| Formula | Space group | Case | Functional | Remark | Result |
|---|---|---|---|---|---|
| Ag5InSn | C2/c | 119Sn Mössbauer resonance | r2SCAN | - | Sn Mössbauer isomer shift with respect to CaSnO3 or SnO2 2.21 mm/s; electric quadrupole splitting at the tin nucleus -1.10 mm/s; Sn-site V_zz 13.1 ×10²¹ V/m²; EFG asymmetry (Sn) 0.28 |
| DyNbO4 | I4_1/a | point defect Nb_i | r2SCAN with HSE06 band edges | - | number of unpaired electrons (q = +5) 0.00; number of unpaired electrons (q = +3) 0.00; number of unpaired electrons (q = +2) 1; number of unpaired electrons (q = +1) 0.00; number of unpaired electrons (q = 0) 1 |
| Mn3Pt4Ni4 | Immm | biaxial ε_∥ = -2.25%, (001) plane | PBEsol | not the ground state; doubtful: the cells may be in different spin or electronic states, so their differences needn't come from the stated change | net magnetic moment μ 0.84 Bohr magnetons per atom |
| FrNpF6 | R-3 | - | r2SCAN | - | E_hull 0.0 meV/atom; calculated density 5.94 g cm⁻³ |
| NaMnP2O7 | P2_1 | - | r2SCAN+SOC | - | magnetocrystalline anisotropy coefficient 0.26 MJ/m³; magneto-crystalline anisotropy energy E_MCA 0.22 meV per magnetic atom; anisotropy field B_a 1.9 T; magnetic hardness parameter √(K/(μ₀M_s²)) 1.63; theoretical (BH)_max 25 kJ/m³; spin magnetization μ₀M 0.35 T |
| La2Rh3ZnSn4 | P-4m2 | - | r2SCAN | - | imaginary part of the interband dielectric function at 3 eV 8.8; imaginary part of the interband dielectric function at 5 eV 8.1 |
| Sc3Mn3Al7Si5 | P6_3/mmc | - | r2SCAN | - | unscreened Drude plasma energy 1.38 eV; unscreened plasma energy (minimum over polarisation directions) 1.25 eV; lowest bulk plasmon energy 18.18 eV; solar absorptance of an opaque sample 44 %; luminous transmittance of a 10 nm thick film 19 %; bandwidth of hyperbolic dispersion 0.00 eV |
| Hf0.71Al0.29O1.13N0.48 glass | - | - | r2SCAN+rVV10 | a learned potential made the glass; this method failed its lab check; its conductivities tend to be low | Allen-Feldman thermal conductivity at 100 K 0.371 W/(m·K); Allen-Feldman thermal conductivity at 150 K 0.525 W/(m·K); Allen-Feldman thermal conductivity at 200 K 0.649 W/(m·K); Allen-Feldman thermal conductivity at 250 K 0.743 W/(m·K); Allen-Feldman thermal conductivity at 400 K 0.904 W/(m·K); Allen-Feldman thermal conductivity at 500 K 0.956 W/(m·K) |